## La4YSn3 [I4/mcm], (101) face, 11.1-Å-thick slab
DFT-PBEsol results
electron work function: 3.14 eV

## La2Pt4In3Ge [P-4m2]
DFT (r2SCAN) results
EFG tensor eigenvalue Vzz for La: -1.02 ×10²¹ V/m²
unsigned quadrupole coupling constant (QCC) of La: 5.08 MHz
maximum lanthanum nuclear quadrupole resonance (NQR) frequency: 0.983 MHz
EFG tensor eigenvalue Vzz for Ge: -3.20 ×10²¹ V/m²
(Vxx − Vyy)/Vzz at the Ge site: 0.00

## BiMg2ZrO6 [R3]
hybrid DFT (HSE06) results
computed electronic band gap: 1.01 eV

## TlLa2NiO6 [P2_1/c]
r2SCAN+U results
EFG tensor eigenvalue Vzz for Ni: -1.04 ×10²¹ V/m²
(Vxx − Vyy)/Vzz at the Ni site: 0.05
unsigned quadrupole coupling constant (QCC) of Ni: 4.06 MHz
maximum nickel nuclear quadrupole resonance (NQR) frequency: 2.03 MHz

## MgTiRh4Zn2 [P4/mmm], P4/mmm atomic arrangement with 33% mixed pairs
PET-OMat-S (machine-learned potential) results
atomic volume: 14.3 Å3/atom

## NaCuC2 [P4/mmm], uniaxial [100] strain of +1%, laterally clamped
DFT (r2SCAN) results
lowest zone-centre optic mode frequency (negative when imaginary): 98.21 1/cm

## Ba3Hf2PbO9 [P-3m1]
r2SCAN+rVV10 results
formation enthalpy: -3.15 eV per atom

## Tl2MgUSe4 [P2/m]
r2SCAN+rVV10 results
EFG tensor eigenvalue Vzz for Mg: -0.21 ×10²¹ V/m²
(Vxx − Vyy)/Vzz at the Mg site: 0.28
unsigned quadrupole coupling constant (QCC) of Mg: 1.03 MHz
maximum magnesium nuclear quadrupole resonance (NQR) frequency: 0.305 MHz

## NiMn3Cm4O12 [P-1]
r2SCAN+U results
M_tot: 15 μB per formula unit
net magnetization: 0.75 T

## trirutile iron(III) tellurate
hybrid DFT (HSE06) results
computed electronic band gap: 3.31 eV

## Ca3VN3 [Cmcm], self-trapped electron
DFT (r2SCAN) results
remark: no self-trapped carrier was found
polaron self-trapping energy: 0.00 eV

## VO(SeO3)·H2O [P-1]
r2SCAN+U+rVV10 results
effective mass of electrons: 4.30 m_0

## HfZn4 [Imma]
DFT (r2SCAN) results
incompressibility: 107 GPa

## cubic YB12(110)/cubic PbS(110) junction
r2SCAN+rVV10 results
remark: this method failed a lab check: work of separation
work per unit area to separate the interface into two free surfaces: 1.55 J m-2

## InGaSn2 [P4/mmm]
DFT (r2SCAN) results
Ga 4p orbital occupancy per atom: 1.7
gallium 4p band centre (filled states only, Fermi level at zero): -3.75 eV
Sn 5s orbital occupancy per atom: 1.6
tin 5s band centre (filled states only, Fermi level at zero): -6.44 eV
Sn 5p orbital occupancy per atom: 2.2
tin 5p band centre (filled states only, Fermi level at zero): -3.33 eV

## CaInBr3 [Cmcm]
r2SCAN+rVV10 results
F_vib including zero-point energy at 50 K: 16 meV atom⁻¹
F_vib including zero-point energy at 100 K: 6 meV atom⁻¹
F_vib including zero-point energy at 200 K: -28 meV atom⁻¹
F_vib including zero-point energy at 298 K: -74 meV atom⁻¹
F_vib including zero-point energy at 600 K: -258 meV atom⁻¹
F_vib including zero-point energy at 1000 K: -562 meV atom⁻¹

## KAg2IrCl6 [R-3]
r2SCAN+rVV10 results
K 3p orbital occupancy per atom: 6.0
potassium 3p band centre (filled states only, valence band top at zero): -12.97 eV
Ag 4d orbital occupancy per atom: 9.9
silver 4d band centre (filled states only, valence band top at zero): -1.91 eV
Ir 5d orbital occupancy per atom: 7.4
iridium 5d band centre (filled states only, valence band top at zero): -2.32 eV

## TiSnPtS6 [Cm]
optB86b-vdW results
computed electronic band gap: 0.83 eV

## Ga5RuO4 [C2/m]
DFT (r2SCAN) results
atomic volume: 11.9 Å3/atom

## witherite (BaCO3) [Pnma], N on O's site, site 4c at 0.09 0.25 0.6, in the growth that favours it most
r2SCAN with HSE06 band edges results
remark: further charges may be stable
formation energy at the VBM for charge state 0: 2.08 eV
formation energy at the VBM for charge state -1: 5.22 eV

## Mn3N [P6_322]
DFT (r2SCAN) results
ρ: 6.25 g/cc
energy relative to the most stable decomposition products: 45 meV atom⁻¹
E_coh: 3.95 eV per atom
electronic density of states at the Fermi level N(EF): 0.46 per eV per atom

## Fe9O10 [P-1]
hybrid DFT (HSE06) results
net magnetic moment μ: 0.00 Bohr magnetons per atom

## ScSi on Si(111), with segregated In
DFT (r2SCAN) results
energy per unit interface area: 1.08 J m-2

## langasite-type La3Ga5SnO14, holes
HSE06+SOC results
highest power factor normalised by the relaxation time at 300 K: 14 ×10¹⁰ W/(m K² s)
highest power factor normalised by the relaxation time at 600 K: 17 ×10¹⁰ W/(m K² s)
highest power factor normalised by the relaxation time at 900 K: 16 ×10¹⁰ W/(m K² s)